Simulation summary

Task: estimate the r2SCAN result for monoclinic Hf-Fe compound Hf2Fe7 [#12].
Answer: magnetic moment 1.67 μB/atom

Q: What does r2SCAN give for orthorhombic manganese tetraboride (MnB4) [#58] (calculated at 300 K)?
A: The median free path (heat carriers) is 130 nm, the median speed (heat carriers) is 6.7 km/s and the median lifetime (heat carriers) is 19 ps.

Q: What does r²SCAN+U give for NaAc3Mn2O9 [P-3m1]?
A: The nearest neighbours (Mn–O) is 1.82 Å, the nearest neighbours (Na–O) is 2.14 Å and the nearest neighbours (Ac–O) is 2.78 Å.

Task: estimate the r2SCAN result for NiZnSb [F-43m].
Answer: permittivity at 633 nm (ε1) 6.1 and permittivity at 633 nm (ε2) 11

Task: estimate the r²SCAN's bands fitted to HSE06's (with spin-orbit coupling) result for hexagonal indium gallium telluride (InGa3Te4) [#186].
Answer: band gap of the bands used, in HSE06 with spin-orbit coupling 0.79 eV

Q: What does r²SCAN+rVV10 give for F-43m InSb(110) on Pbam PbZrO3(100)?
A: The work of separation is 0.380 J/m², the shortest distance across is 2.18 Å and the interface dipole is 0.629 eV.

Q: What does r²SCAN+rVV10 with HSE06 band edges give for monolayer PdSe2 on Sn(101) (remark: this method failed a lab check: a barrier's change between two contacts, against spectra)?
A: The electron barrier is 0.66 eV and the hole barrier is 1.585 eV.

Task: estimate the r2SCAN result for the (0001) surface of Mg2Rh3Sb2 [R3m] (ending in Sb over Rh and, on the other side, ending in Mg over Rh and Sb).
Answer: mean surface energy 1.07 J/m² and mean tensile surface stress averaged over directions 0.8 N/m

Q: What does HSE06 + SOC give for n-type conduction in hexagonal potassium zinc arsenide (KZnAs) [#194]?
A: The highest power factor over relaxation time (300 K) is 1.5 ×10¹⁰ W/(m K² s), the highest power factor over relaxation time (600 K) is 8.6 ×10¹⁰ W/(m K² s) and the highest power factor over relaxation time (900 K) is 27 ×10¹⁰ W/(m K² s).

Task: estimate the r²SCAN+rVV10 result for Ba2La2Se5 [Cmce].
Answer: elastic constant (C44) 33.9 GPa, elastic constant (C55) 26.4 GPa and elastic constant (C66) 13.9 GPa

Task: estimate the r²SCAN+rVV10 result for rhombohedral calcium europium selenide (CaEuSe2) [#166].
Answer: volume 27.1 Å³/atom

Task: estimate the r2SCAN result for tetragonal VTiSi2As2 [#99].
Answer: unscreened plasma energy of free electrons 3.18 eV, least unscreened plasma energy over polarisations 1.83 eV, lowest plasmon 20.00 eV, sunlight absorbed by an opaque piece 49 %, daylight through a 10 nm film 16 % and width of hyperbolic range 0.00 eV

Q: What does PBEsol give for tetragonal Co-Au compound Co4Au [#87] (treated as non-magnetic)?
A: The density of states within about 0.4 eV of the Fermi level is 2.360 states/eV per atom and the energy relative to the ferromagnetic start is 244.4 meV per Co atom.

Q: What does PBEsol give for rhombohedral BiAgK2Rb3Sb [#160] (remark: doubtful)?
A: The static dielectric constant is 14.4.

Task: estimate the r²SCAN+rVV10 result for the Fm-3m Tl2PtCl6(100)/P21/c ZrO2(11-1) interface.
Answer: work of separation 0.29 J/m², shortest distance across 2.64 Å and interface dipole 0.07 eV

Task: estimate the r²SCAN+rVV10 result for tetragonal nickel gallium telluride (Ni5GaTe2) [#139].
Answer: volume 16.1 Å³/atom

Task: estimate the PBEsol result for Mn2CuBe7Al2 [R-3m].
Answer: formation energy -0.19 eV/atom

Task: estimate the r2SCAN result for the (001) surface plane of tetragonal Sr-Ga compound SrGa4 [#139] (top layer half a layer of Sr, then Ga).
Answer: work function 2.99 eV

Task: estimate the r2SCAN result for tetragonal yttrium iridium phosphide (Y2Ir5P2) [#123].
Answer: mean interband ε2 from 800 to 2500 nm 32

Task: estimate the r2SCAN result for rhombohedral rubidium magnesium fluoride (Rb4MgF6) [#167].
Answer: energy above hull 27 meV/atom, cohesive energy 4.07 eV/atom and density 3.85 g/cm³

Q: What does LDA+SOC give for monoclinic SbSAt [#11]?
A: The hole mass (harmonic mean over directions) is 0.115 m_e.

Q: What does r²SCAN with HSE06 band edges give for a substitutional F impurity at the O site in KTP-type potassium germanyl phosphate (Wyckoff position 4a at (0.23, 0.55, 0.69), chemical potentials most favourable to the defect)?
A: The formation energy with Fermi level in mid gap is -0.24 eV.

Task: estimate the r²SCAN+rVV10 result for trigonal potassium lead yttrium chloride (KPbYCl6) [#163].
Answer: electron mass (in the ab plane) 2.8 m_e and electron mass (along c) 3.5 m_e

Q: What does r²SCAN+rVV10 give for orthorhombic strontium cadmium arsenide (Sr2CdAs2) [#36]?
A: The mean phonon frequency (Sr) is 113 cm-1, the mean phonon frequency (Cd) is 101 cm-1 and the mean phonon frequency (As) is 139 cm-1.

Q: What does r²SCAN+rVV10 with HSE06 band edges give for a substitutional N impurity at the Se site in orthorhombic cesium erbium zinc selenide (CsErZnSe3) [#63] (4c position, (x, y, z) = (0, 0.95, 0.25)) (remark: further charges may be stable; 4f levels left out)?
A: The transition level above valence band (0/-1) is 0.43 eV and the transition level below conduction band (0/-1) is 2.62 eV.

Task: estimate the r²SCAN+rVV10 result for trigonal lithium chromium titanium selenide (LiCr2TiSe6) [#164].
Answer: field gradient's asymmetry (Ti) 0.00, quadrupole coupling size (Ti) 10.2 MHz and highest NQR line (Ti) 2.19 MHz

Q: What does r2SCAN give for rhombohedral titanium iron germanide (Ti2Fe3Ge) [#166]?
A: The magnetic moment is 0.69 μB/atom.

Q: What does r²SCAN+U and HSE06 give for rhombohedral ScCrB2O6 [#148]?
A: The static dielectric constant is 10.3.

Q: What does r2SCAN give for tetragonal Mn-Ni-Cu compound MnNi2Cu [#123]?
A: The unscreened plasma energy of free electrons is 5.56 eV, the least unscreened plasma energy over polarisations is 5.38 eV, the lowest plasmon is 11.27 eV, the plasmonic quality −ε1/ε2 at 633 nm is 0.23, the sunlight absorbed by an opaque piece is 38 % and the daylight through a 10 nm film is 18 %.

Q: What does r2SCAN give for antimony-121 Mössbauer spectra of orthorhombic strontium palladium antimonide (Sr3Pd6Sb5) [#59]?
A: The mean isomer shift against InSb is 0.79 mm/s.

Task: estimate the r2SCAN result for hexagonal InTa4C2As [#187].
Answer: resistivity times mean free path along worst axis 32.1 ×10⁻¹⁶ Ω m²

Q: What does r2SCAN give for a P–O defect pair (P(Si)–O(i)) in c-silicon?
A: The binding energy (positive if they attract) (P_Si(+1) + O_i(0) → P_Si–O_i(+1)) is 0.23 eV.